Ca2CeWO6 (space group R-3, #148) | r2SCAN+U | distance to the next valence band of its spin 0.56 eV
NaCuInCl6 (space group C2, #5) | r2SCAN+rVV10 | distance to the next valence band of its spin 0.33 eV
Ba3BiRu2O9 (space group C2/c, #15) | DFT-r2SCAN | distance to the next valence band of its spin 0.00 eV
Rb3YPu2Te6 (space group C2/m) | r2SCAN+rVV10 | distance to the next valence band of its spin 0.08 eV
PuBrCl2 (space group Cc, #9) | r2SCAN+rVV10 | distance to the next valence band of its spin 0.00 eV | distance to the valence top of the other spin 2.03 eV
Cs2TlTcCl6 (space group Fm-3m, #225) | r2SCAN+rVV10 | distance to the next valence band of its spin 0.72 eV
NaRuCl5 (space group C2/c, #15) | r2SCAN+rVV10 | distance to the next valence band of its spin 0.00 eV
Cs2RhOCl5 (space group Cmcm) | r2SCAN+rVV10 | distance to the next valence band of its spin 0.00 eV
NiIn2SnO6 (space group R3) | r2SCAN+U | distance to the next valence band of its spin 0.00 eV
Fr2RbEuF6 (space group Fm-3m, #225) | DFT-r2SCAN | distance to the next valence band of its spin 0.00 eV | distance to the valence top of the other spin 2.01 eV
Cs3Tl2NpBr9 (space group P-3m1, #164) | r2SCAN+rVV10 | distance to the next valence band of its spin 0.28 eV
CsTlMnCl4 (space group P21/m) | r2SCAN+U+rVV10 | distance to the next valence band of its spin 0.11 eV